Calculated properties

[MACE-MPA-0 (machine-learned potential)] tetragonal PbHfO3 in P4mm: cell volume V = 72.91 Å³, number of formula units Z = 1